First-principles data

triclinic lead orthosilicate (Pb₂SiO₄) in P-1, n-type carriers by HSE06 + spin-orbit coupling -> thermopower at 900 K for a doping level of 1e+18 cm⁻³ -720 μV/K, thermopower at 900 K for a doping level of 1e+19 cm⁻³ -522 μV/K, thermopower at 900 K for a doping level of 1e+20 cm⁻³ -325 μV/K, thermopower at 900 K for a doping level of 1e+21 cm⁻³ -135 μV/K
orthorhombic Y₂ZrNiCu₂Al₃ in Amm2 by HSE12s -> average DOS within approximately ±0.2 eV of the Fermi level 0.625 states/eV per atom
AlBa on amorphous Al2O3 by r2SCAN (remark: a learned potential made the glass) -> work function of the separated electrode 2.279 eV, work of separation W_sep without relaxation 1.754 J m⁻²
Hf2ZrZn in P2/m by r2SCAN -> Fermi-level DOS including spin-orbit effects 0.58 per eV per atom, binding energy per atom relative to free atoms (SOC included) 4.91 eV atom⁻¹
AgYTe₂(001) with a PdCu₃(100) overlayer by r2SCAN+rVV10 -> shortest interatomic distance across the interface 2.59 angstrom, interface dipole potential step ΔV 0.771 eV
BaLa5S8 in I-4 by r2SCAN -> stiffness coefficient c16 2.2 GPa
triclinic CsPb₂MnCl₈ in P-1 by r2SCAN+U+rVV10 -> average volume per atom 28.6 Å^3/atom
orthorhombic IrPd in Pmmn by r2SCAN -> ε_1 at 633 nm -30, imaginary part of the dielectric function at 633 nm 35
orthorhombic Zr₂TaAl in Pmmm by r2SCAN -> optical reflectivity R at 450 nm 57 %, optical reflectivity R at 550 nm 56 %, optical reflectivity R at 633 nm 56 %, optical reflectivity R at 650 nm 56 %
Ag2Al2Se3Te in C2, -1% biaxial strain in the (001) plane by PET-OMAD-S (machine-learned potential) -> average volume per atom 25.2 Å^3/atom
rhombohedral TiV₂TaC₄ in R3m by PET-OMat-S (machine-learned potential) -> min. optical phonon freq. at Γ (imag. as negative) 112.7 cm⁻¹
ZnBeTe2 in I-42d by HSE06 -> HSE06 hole complexity factor 2.1, smallest eigenvalue of the HSE06 hole effective mass tensor 0.43 m_e, HSE06-calculated hole mass m_h along the highest-mass direction 0.43 m_e, minimum same-k energy spacing between the topmost valence band and the next near the valence band maximum in HSE06 0.00 eV, assured hole complexity factor calculated with the HSE06 hybrid functional 2.1, assured valence-band density of states effective mass at the HSE06 level 0.70 m_e
SrMgAg, (100)-oriented slab, about 9 Å thick (on the ordered crystal's own axes) by r2SCAN -> electron work function 3.00 eV
a-Mg₂Ta₂O₇/SiGe gate stack by dielectric-dependent PBE0 (remark: a learned potential made the glass; this method failed its lab check) -> calculated E_g,ins 6.293 eV
tetragonal BaNd₂Mn₂O₇ in I4/mmm by r2SCAN+U -> d_NN(Mn–O) 1.96 angstrom, d_NN(Nd–O) 2.30 angstrom, d_NN(Ba–O) 2.76 angstrom
orthorhombic Ti₄GeSi₇ in I2₁2₁2₁ by r2SCAN -> zero-point lattice expansion ΔV/V 0.65 % of volume, equilibrium volume at 300 K 14.36 Å^3/atom, crystal density (300 K) 4.44 g/cm^3, B_static 143 GPa, bulk modulus K at T = 0 K 139 GPa, bulk modulus K at T = 300 K 136 GPa
monoclinic Cu₂SiS₃ by r2SCAN -> mean vibrational wavenumber of the Cu sublattice 118 cm⁻¹, mean vibrational wavenumber of the Si sublattice 364 cm⁻¹, mean vibrational wavenumber of the S sublattice 286 cm⁻¹
GaAs(110) deposited on CuGaO₂(01-12) by r2SCAN+rVV10 with HSE06 band edges -> VBM of the film relative to the substrate 0.858 eV, CBM of the film relative to the substrate -0.277 eV
tetragonal Cu₂NiAl in P4/mmm by r2SCAN (remark: metallic, and in good metals electrons carry most of the heat) -> carrier thermal conductivity at 300 K according to the Wiedemann–Franz law 110 W m-1 K-1, B/G ratio 2.83, longitudinal wave speed c_L 5.72 km/s, v_t 2.80 km/s, average sound velocity 3.15 km/s, Debye characteristic temperature 414 K, κ_L,min 1.2 W m-1 K-1
rhombohedral Y₆WO₁₂ in R-3 by r2SCAN shifted to the HSE06 gap -> ordinary refractive index at 589 nm 2.07, n (E ∥ c, λ = 589 nm) 2.02
LaYNiPd in Amm2 by r2SCAN -> bulk elastic modulus 75 GPa
Cd2GeSiP4 in I-4 by HSE06 -> clamped-ion dielectric permittivity ε(∞) 9.43, refractive index n 3.07, linear birefringence 0.017, reflectance in the transparent region below the gap 0.259, clamped-ion polarisability 30.8 Å³ per formula unit
orthorhombic BaCu₂AlS₄ in I222 by r2SCAN -> heat of formation -1.12 eV atom⁻¹
hexagonal CaCuAu in P-6m2 by r2SCAN -> worst-axis ρ_0λ 19.4 ×10⁻¹⁶ Ω m²
tetragonal URh₅Zn₂ in I4/mmm by r2SCAN -> bare Drude plasma energy 2.38 eV, unscreened plasma energy (minimum over polarisation directions) 1.68 eV, first (lowest) plasmon energy 13.08 eV, solar absorptance α_s (opaque) 39 %, visible light transmission (VLT) through a 10 nm film 12 %, width of the hyperbolic frequency range 0.00 eV
hexagonal Ho₂Ni₁₂As₇ in P-6 by r2SCAN -> average Bader volume of Ho 15.0 Å3, average Bader volume of Ni 11.5 Å3, average Bader volume of As 16.4 Å3
Ba2RhO4 in I4/mmm by r2SCAN -> bulk elastic modulus 119 GPa
russellite bismuth tungstate, V(O), site 4a at 0.24 0.5 0.78 by HSE06 (remark: further charges may be stable) -> transition level (0/+2) above E_v 2.77 eV, transition level (0/+2) below E_c 0.58 eV
monoclinic In₇GaO₁₂ in C2/c, n-type carriers by HSE06 + spin-orbit coupling -> thermopower at 900 K for a doping level of 1e+18 cm⁻³ -446 μV/K, thermopower at 900 K for a doping level of 1e+19 cm⁻³ -253 μV/K, thermopower at 900 K for a doping level of 1e+20 cm⁻³ -94 μV/K
orthorhombic BaMg₂O₃ in Immm, p-type carriers by HSE06 + spin-orbit coupling -> peak relaxation-time-normalized power factor at 300 K 14 ×10¹⁰ W/(m K² s), peak relaxation-time-normalized power factor at 600 K 43 ×10¹⁰ W/(m K² s), peak relaxation-time-normalized power factor at 900 K 70 ×10¹⁰ W/(m K² s)
trigonal MgAu₂AgAl₂ in P-3m1 by PBEsol -> min. optical phonon freq. at Γ (imag. as negative) 59.19 cm⁻¹, phonon-induced electrical resistivity parallel to the basal plane at 300 K 7.168 micro-ohm cm, phonon-limited electrical resistivity ρ_c at 300 K 9.526 micro-ohm cm, electron-phonon coupling constant λ 0.354, conduction-electron mean free path at 300 K 14.89 nm
cubic GaMo₄Te₈ in F-43m by r2SCAN+rVV10 -> width of the fully spin-polarized energy window below the VBM 0.15 eV, spin splitting between the conduction band edges 0.60 eV